At the r2SCAN + SOC level, the bismuth zirconium niobium oxide BiZrNbO6 (P-31c) shows a valence-band spin splitting of 0.00 meV, a spin-splitting parameter α of the valence band of 0.00 eV Å, a conduction-band spin splitting of 0.00 meV and a linear spin-splitting coefficient of the conduction band of 0.00 eV Å.

According to r2SCAN + SOC, the cesium cerium cadmium fluoride Cs2CeCd3F12 (R-3m) has a valence-band spin splitting of 0.00 meV, a spin-splitting parameter α of the valence band of 0.00 eV Å, a conduction-band spin splitting of 0.00 meV and a linear spin-splitting coefficient of the conduction band of 0.00 eV Å.

According to r2SCAN + SOC, KScS4 (P4/nbm) has a valence-band spin splitting of 0.00 meV, a spin-splitting parameter α of the valence band of 0.00 eV Å, a conduction-band spin splitting of 0.00 meV and a linear spin-splitting coefficient of the conduction band of 0.00 eV Å.

According to r2SCAN + SOC, BaSeS2 (P-421m) has a valence-band spin splitting of 0.00 meV, a conduction-band spin splitting of 0.00 meV and a linear spin-splitting coefficient of the conduction band of 0.08 eV Å.

According to r2SCAN + SOC, the barium phosphide BaP (Pbca) has a valence-band spin splitting of 0.00 meV, a spin-splitting parameter α of the valence band of 0.00 eV Å, a conduction-band spin splitting of 0.00 meV and a linear spin-splitting coefficient of the conduction band of 0.00 eV Å.

According to r2SCAN + SOC, vacancy-ordered double perovskite Rb2TeBr6 (Fm-3m) has a valence-band spin splitting of 0.00 meV, a spin-splitting parameter α of the valence band of 0.00 eV Å, a conduction-band spin splitting of 0.00 meV and a linear spin-splitting coefficient of the conduction band of 0.00 eV Å.

At the r2SCAN + SOC level, the francium calcium iodide FrCaI3 (P63/mmc) shows a valence-band spin splitting of 0.00 meV, a spin-splitting parameter α of the valence band of 0.00 eV Å, a conduction-band spin splitting of 0.00 meV and a linear spin-splitting coefficient of the conduction band of 0.00 eV Å.

At the r2SCAN + SOC level, CaMg3SiN4 (I41/a) shows a valence-band spin splitting of 0.00 meV, a spin-splitting parameter α of the valence band of 0.00 eV Å, a conduction-band spin splitting of 0.00 meV and a linear spin-splitting coefficient of the conduction band of 0.00 eV Å.

At the r2SCAN + SOC level, C24H16Cd2N14O6 (P-1) shows a valence-band spin splitting of 0.00 meV, a spin-splitting parameter α of the valence band of 0.00 eV Å, a conduction-band spin splitting of 0.00 meV and a linear spin-splitting coefficient of the conduction band of 0.00 eV Å.

According to r2SCAN + SOC, B2O3 (C2/m) has a valence-band spin splitting of 0.00 meV, a spin-splitting parameter α of the valence band of 0.00 eV Å, a conduction-band spin splitting of 0.00 meV and a linear spin-splitting coefficient of the conduction band of 0.00 eV Å.

According to r2SCAN + SOC, K2GeS6O21 (P-3) has a valence-band spin splitting of 0.00 meV, a spin-splitting parameter α of the valence band of 0.00 eV Å, a conduction-band spin splitting of 0.00 meV and a linear spin-splitting coefficient of the conduction band of 0.00 eV Å.

According to r2SCAN + SOC, C19H17NS2 (P-1) has a valence-band spin splitting of 0.00 meV, a spin-splitting parameter α of the valence band of 0.00 eV Å, a conduction-band spin splitting of 0.00 meV and a linear spin-splitting coefficient of the conduction band of 0.00 eV Å.

According to r2SCAN + SOC, Re2OF8 (C2/m) has a valence-band spin splitting of 0.00 meV, a spin-splitting parameter α of the valence band of 0.00 eV Å, a conduction-band spin splitting of 0.00 meV and a linear spin-splitting coefficient of the conduction band of 0.00 eV Å.

According to r2SCAN + SOC, Cs4(HSeO4)2(H3AsO4)(SeO4) (P21) has a valence-band spin splitting of 0.00 meV and a conduction-band spin splitting of 0.00 meV.

At the r2SCAN + SOC level, the rubidium sodium rhenium oxide Rb2NaReO4 (I-4) shows a valence-band spin splitting of 3 meV, a conduction-band spin splitting of 14 meV and a linear spin-splitting coefficient of the conduction band of 0.21 eV Å.

At the r2SCAN + SOC level, the barium lead sulfide Ba5PbS6 (C2/m) shows a valence-band spin splitting of 0.00 meV, a spin-splitting parameter α of the valence band of 0.00 eV Å, a conduction-band spin splitting of 0.00 meV and a linear spin-splitting coefficient of the conduction band of 0.00 eV Å.

According to r2SCAN + SOC, UK2O3S (Immm) has a valence-band spin splitting of 0.00 meV, a spin-splitting parameter α of the valence band of 0.00 eV Å, a conduction-band spin splitting of 0.00 meV and a linear spin-splitting coefficient of the conduction band of 0.00 eV Å.

At the r2SCAN + SOC level, the calcium bismuth fluoride CaBiF5 (P21/c) shows a valence-band spin splitting of 0.00 meV, a spin-splitting parameter α of the valence band of 0.00 eV Å, a conduction-band spin splitting of 0.00 meV and a linear spin-splitting coefficient of the conduction band of 0.00 eV Å.

According to r2SCAN + SOC, phoenicochroite (CrPb2O5) has a valence-band spin splitting of 0.00 meV, a spin-splitting parameter α of the valence band of 0.00 eV Å, a conduction-band spin splitting of 0.00 meV and a linear spin-splitting coefficient of the conduction band of 0.00 eV Å.

At the r2SCAN + SOC level, ordered InSn0.5Ge0.5Br3 (P4mm) shows a valence-band spin splitting of 6 meV, a spin-splitting parameter α of the valence band of 0.55 eV Å, a conduction-band spin splitting of 66 meV and a linear spin-splitting coefficient of the conduction band of 1.4 eV Å.

At the r2SCAN + SOC level, Mg2MoO7Se (P21) shows a valence-band spin splitting of 0.00 meV and a conduction-band spin splitting of 4 meV.

At the r2SCAN + SOC level, the calcium magnesium tungsten oxide CaMg2WO6 (R3) shows a valence-band spin splitting of 12 meV and a conduction-band spin splitting of 150 meV.

At the r2SCAN + SOC level, the sodium protactinium selenide Na3PaSe4 (Cmmm) shows a valence-band spin splitting of 0.00 meV, a spin-splitting parameter α of the valence band of 0.00 eV Å, a conduction-band spin splitting of 0.00 meV and a linear spin-splitting coefficient of the conduction band of 0.00 eV Å.

At the r2SCAN + SOC level, Cs3HS2O8 (C2/m) shows a valence-band spin splitting of 0.00 meV, a spin-splitting parameter α of the valence band of 0.00 eV Å, a conduction-band spin splitting of 0.00 meV and a linear spin-splitting coefficient of the conduction band of 0.00 eV Å.

According to r2SCAN + SOC, the francium fluoride FrF3 (P212121) has a valence-band spin splitting of 24 meV, a spin-splitting parameter α of the valence band of 0.18 eV Å and a conduction-band spin splitting of 0.00 meV.

According to r2SCAN + SOC, the calcium magnesium chloride CaMg5Cl12 (C2/m) has a valence-band spin splitting of 0.00 meV, a spin-splitting parameter α of the valence band of 0.00 eV Å, a conduction-band spin splitting of 0.00 meV and a linear spin-splitting coefficient of the conduction band of 0.00 eV Å.

At the r2SCAN + SOC level, NaLiHgSe2 (C2/m) shows a valence-band spin splitting of 0.00 meV, a spin-splitting parameter α of the valence band of 0.00 eV Å, a conduction-band spin splitting of 0.00 meV and a linear spin-splitting coefficient of the conduction band of 0.00 eV Å.

At the r2SCAN + SOC level, C31H26N2O4S2 (P1) shows a valence-band spin splitting of 0.00 meV and a conduction-band spin splitting of 0.00 meV.

According to r2SCAN + SOC, the rubidium lanthanum fluoride RbLaF4 (Pnma) has a valence-band spin splitting of 0.00 meV, a spin-splitting parameter α of the valence band of 0.00 eV Å, a conduction-band spin splitting of 0.00 meV and a linear spin-splitting coefficient of the conduction band of 0.00 eV Å.

At the r2SCAN + SOC level, K6IBr3Cl2 (C2/m) shows a valence-band spin splitting of 0.00 meV, a spin-splitting parameter α of the valence band of 0.00 eV Å, a conduction-band spin splitting of 0.00 meV and a linear spin-splitting coefficient of the conduction band of 0.00 eV Å.

At the r2SCAN + SOC level, Mg3PN (Pnma) shows a valence-band spin splitting of 0.00 meV, a spin-splitting parameter α of the valence band of 0.00 eV Å, a conduction-band spin splitting of 0.00 meV and a linear spin-splitting coefficient of the conduction band of 0.00 eV Å.

At the r2SCAN + SOC level, BaBiAlS4 (P21/m) shows a valence-band spin splitting of 0.00 meV, a spin-splitting parameter α of the valence band of 0.00 eV Å, a conduction-band spin splitting of 0.00 meV and a linear spin-splitting coefficient of the conduction band of 0.00 eV Å.